SevenNet-0 (machine-learned potential) run on MgGeAsP (I212121) finished: volume of the conventional unit cell = 383.6 Å³, number of atoms in the cell = 16
PET-OMat-S (machine-learned potential) run on Sr2MoWO8 (I-4) finished: volume of the conventional unit cell = 366.0 Å³, number of formula units Z = 2, volume per atom = 15.25 Å³
DFT (r2SCAN) run on Mo9Mn3C4 (P63/mmc) finished: cell volume = 421.1 Å³, number of atoms in the cell = 32
DFT (PBE) run on wurtzite GaP (P63mc) finished: unit-cell volume (4 atoms) = 83.36 Å³
DFT (PBEsol) run on TiGeC2 (P3m1) finished: unit cell volume = 49.96 Å³, number of formula units Z = 1
DFT (r2SCAN) run on HfNbAg (P4/nmm) finished: volume of the unit cell (6 atoms) = 113.1 Å³, volume per atom = 18.86 Å³
MACE-MPA-0 (machine-learned potential) run on Ni2InGa2 (P-3m1) finished: conventional cell volume (5 atoms) = 78.96 Å³
r2SCAN+rVV10 run on Nb3Ru (Pm-3n) finished: volume of the unit cell (8 atoms) = 134.9 Å³